Task: estimate the r²SCAN result for TiIrRhPt intermetallic in Pmmm (under uniaxial strain of -1.5% in the [100] direction).
Answer: longest distance from Pt to its first shell of neighbours 2.759 Å and mean transverse strain 0.497 %